Calculated properties

We ran PET-OMat-S (machine-learned potential) on GeSi5N8 (space group R-3m, rhombohedral) and found that its cell volume V (hexagonal axes) is 366.1 Å³, its number of formula units Z is 3 and its volume per atom is 8.717 Å³. When V7Cr (space group I4/mmm, tetragonal) is calculated with r²SCAN+rVV10, the cell volume V (Z = 2) is 206.1 Å³. When CuAu-ordered InGaSb2 (space group P-4m2, tetragonal) is calculated with rev-vdW-DF2, the cell volume V is 133.2 Å³ and the number of formula units Z is 1. We ran MACE-MPA-0 (machine-learned potential) on FeAg (space group Cmmm, orthorhombic) and found that its cell volume V is 60.97 Å³ and its number of atoms in the cell is 4. When Sc4TiN5 (space group I4/mmm, tetragonal) is calculated with PET-OMAD-S (machine-learned potential), the cell volume V (Z = 2) is 214.0 Å³. When Ag2CdGeS4 (space group I-4, tetragonal) is calculated with MACE-MPA-0 (machine-learned potential), the cell volume V is 380.7 Å³ and the number of formula units Z is 2. We ran r²SCAN+rVV10 on CsRbTlBr3 (space group P21/m) and found that its cell volume V (Z = 2) is 490.7 Å³ and its volume per atom is 40.89 Å³. We ran DFT-PBE on η-Mo3Mn3C and found that its cell volume V (Z = 16) is 1366 Å³. We ran DFT-r2SCAN on CoNiBeSi (space group P4/nmm, tetragonal) and found that its cell volume V (8 atoms) is 77.20 Å³. We ran DFT-r2SCAN on Ni3Ru2Al6 (space group Immm, orthorhombic) and found that its cell volume V (Z = 2) is 288.9 Å³ and its volume per atom is 13.13 Å³. We ran AM05 on hcp Sn (space group P63/mmc) and found that its cell volume V is 52.32 Å³ and its number of atoms in the cell is 2. We ran DFT-r2SCAN on Ge4Sn4S2Te5Se (space group P2/m, monoclinic) and found that its cell volume V is 428.5 Å³ and its number of formula units Z is 1. We ran MACE-MPA-0 (machine-learned potential) on ScBN2 (space group Cm, monoclinic) and found that its cell volume V is 311.2 Å³ and its number of atoms in the cell is 32. We ran DFT-PBE on YBi2O4I (space group P4/mmm) and found that its cell volume V (8 atoms) is 151.6 Å³ and its volume per atom is 18.95 Å³. We ran SevenNet-0 (machine-learned potential) on Zn2ZrSn3O10 (space group Cm, monoclinic) and found that its cell volume V is 440.6 Å³ and its number of formula units Z is 2. When NiPt6In (space group P4/mmm, tetragonal) is calculated with PET-OMat-S (machine-learned potential), the cell volume V (Z = 1) is 124.5 Å³. We ran r²SCAN+rVV10 on V3Fe5 (space group R32, rhombohedral) (remark: doubtful) and found that its cell volume V (hexagonal axes) is 291.0 Å³ and its number of formula units Z is 3. We ran DFT-r2SCAN on Ba9Sr11O20 (space group R-3m) and found that its cell volume V (hexagonal axes, 120 atoms) is 2274 Å³. We ran DFT-r2SCAN on marcasite RuP2 and found that its cell volume V (Z = 2) is 87.48 Å³. We ran r²SCAN+rVV10 on SnGe3Se3Te (space group Pm, monoclinic) and found that its cell volume V is 207.5 Å³ and its number of atoms in the cell is 8. We ran DFT-PBEsol on BaMgZn2 (space group Amm2, orthorhombic) and found that its cell volume V is 211.3 Å³ and its number of formula units Z is 2. We ran DFT-PBEsol on ZnO (space group Cm, monoclinic) and found that its cell volume V is 189.6 Å³ and its number of atoms in the cell is 16. When BeCu2Br4 (space group I-42m, tetragonal) is calculated with DFT-HSE06, the cell volume V is 346.9 Å³ and the number of atoms in the cell is 14. We ran RPBE on HfTi2SnO8 (space group Imm2, orthorhombic) and found that its cell volume V (24 atoms) is 288.7 Å³ and its volume per atom is 12.03 Å³. When Fe (space group I4/mmm, tetragonal) is calculated with DFT-PBE, the cell volume V is 21.53 Å³ and the number of atoms in the cell is 2. We ran r²SCAN+rVV10 on La8AuAs3Te4 (space group R-3m, rhombohedral) and found that its cell volume V (hexagonal axes) is 1520 Å³ and its number of atoms in the cell is 48. When PtAsSe4 (space group C2/m, monoclinic) is calculated with r²SCAN+rVV10, the cell volume V (12 atoms) is 266.2 Å³. When Ba2YTaO6 (space group C2/m, monoclinic) is calculated with DFT-PBEsol, the cell volume V is 296.2 Å³ and the number of atoms in the cell is 20. When MgRh2Si (space group Fm-3m, cubic) is calculated with MACE-MPA-0 (machine-learned potential), the cell volume V is 216.8 Å³ and the number of formula units Z is 4. When ScTaAg8 (space group P4/m) is calculated with DFT-PBEsol, the cell volume V (Z = 1) is 168.7 Å³. When InGaF6 (space group R-3) is calculated with PET-MAD-S 1.6 (machine-learned potential), the cell volume V (hexagonal axes) is 308.8 Å³ and the number of formula units Z is 3. We ran r²SCAN+rVV10 on VMo2Co9 (space group P-3m1, trigonal) and found that its cell volume V is 130.8 Å³ and its number of atoms in the cell is 12.